| Compound | Symmetry | System | Functional | Result |
|---|---|---|---|---|
| Co2AlGe2 | P-3m1 | - | GGA-PBEsol | frequency of the lowest Γ-point optical mode (negative values denote imaginary frequencies) 151.6 cm⁻¹; basal-plane resistivity due to electron-phonon scattering at 300 K 10.52 μΩ·cm; c-axis electron-phonon resistivity at 300 K 15.20 μΩ·cm; electron-phonon mass enhancement parameter λ 0.177; conduction-electron mean free path at 300 K 14.45 nm |
| VNb2Te2Se4 | P3m1 | - | r²SCAN+rVV10 | saturation magnetization 0.038 T; spin polarization at EF -44 % |
| AlLuB4 | Pbam | - | r²SCAN | calculated density 6.95 g/cm³; energy relative to competing phases -42 meV atom⁻¹; cohesive energy per atom 5.99 eV/atom; density of states at the Fermi energy 0.12 per eV per atom |
| PbSiO4 | I-4 | - | r²SCAN | cell volume per atom 18 Å³/atom |
| PdRa3NaO6 | R-3c | - | r²SCAN | Pd–O nearest-neighbor distance 2.02 Å; Na–O nearest-neighbor distance 2.45 Å; Ra–O nearest-neighbor distance 2.78 Å |
| Au (111)/TiN (001) interface | - | - | r²SCAN+rVV10 | separation work 1.76 J m⁻²; work of adhesion (limited to the metal's work of cohesion) 1.76 J m⁻²; Young contact angle θY 64 °; film–substrate separation 2.63 Å |
| SnAgDy | P6_3mc | - | r²SCAN | Dy 5d projected DOS at the Fermi level (states/eV per Dy atom) 0.23; Ag 4d projected DOS at the Fermi level (states/eV per Ag atom) 0.025; Sn 5s projected DOS at the Fermi level (states/eV per Sn atom) 0.003; Sn 5p projected DOS at the Fermi level (states/eV per Sn atom) 0.075 |
| SnZn2SiP4 | I-4 | - | r²SCAN | Kurtz–Perry effective second-harmonic generation coefficient dKP 53.3 pm/V; d_max for E(2ω) ∥ E(ω) 72.8 pm/V; Miller coefficient 0.074 pm/V |
| RhTe6I3 | R-3c | I vacancy | r²SCAN+rVV10 with HSE06 band edges | no. of unpaired electrons for defect charge +1 0.00; no. of unpaired electrons for defect charge 0 1; no. of unpaired electrons for defect charge -1 0.00 |
| WVMg2O6 | P2_1/c | - | r²SCAN+U | me* 3.50 m₀ |
| Rb2Cd3(SO4)3(OH)2·2H2O | Cmc2_1 | - | HSE | calculated Eg^dir 5.28 eV; calculated Eg (with SOC) 5.22 eV |
| Sc3Pd4Al | I4/mmm | - | r²SCAN | real permittivity ε′ at 633 nm -4.7; imaginary dielectric function ε2(633 nm) 4.5 |
| Co2YLaGe2C | Cm | - | r²SCAN | (ρλ)_max (worst transport axis) 38.1 ×10⁻¹⁶ Ω m² |
| Be4PoSe3 | Pmm2 | - | r²SCAN+rVV10 | ΔHf -0.7 eV/atom |
| Mg2ScY | Fm-3m | - | r²SCAN | Y 4d projected DOS at the Fermi level (states/eV per Y atom) 1.33; Sc 3d projected DOS at the Fermi level (states/eV per Sc atom) 1.56 |
| WCu2O4 | P-1 | - | r²SCAN's bands fitted to HSE06's (with spin-orbit coupling) | bandgap of the input band structure (HSE06 with SOC) 2.29 eV |
| NpTlCsBr6 | P-31c | - | r²SCAN+U | convex hull distance ΔE_hull 55 meV atom⁻¹; calculated density 4.64 g/cm³ |
| SrxCa1−xWO4 (x = 0.1) | I4_1/a | random substitutional alloy | HSE | calculated band gap 5.7 eV |
| Ba2Gd(BO3)2Cl | P21/m | (101) surface, ending in Cl over 2 O, from the bulk band edges | HSE | surface electron affinity (EA) 1.2 eV |
| C7H11NO7 | P2_1 | - | r²SCAN+rVV10 | ΔHf -0.7 eV/atom |
| Pu3LaBa4O12 | C2/m | - | r²SCAN+U | Vzz(La) 8.86 ×10²¹ V/m²; EFG asymmetry parameter η at the La site 0.03; La quadrupolar coupling constant CQ (absolute value) 44.1 MHz; highest zero-field quadrupole resonance frequency of the La nuclei 9.45 MHz |
| AgCu3O4 | Pmmm | - | r²SCAN | a-axis length 3.079 Å; unit-cell edge length b 5.314 Å; c lattice constant 5.674 Å; calculated density 6.483 g/cm³; mean NN distance 1.942 Å; mean bond length at the Cu site for 4-fold coordination 1.942 Å |
| AlN (0001) with a Ni2Si overlayer | - | - | r²SCAN | energy per unit interface area 2.52 J m⁻² |
| ordered Mg0.5Hg0.5Te | I-42d | - | the RPA on the bulk modulus (on r²SCAN's orbitals) | B0 (RPA) 41.2 GPa |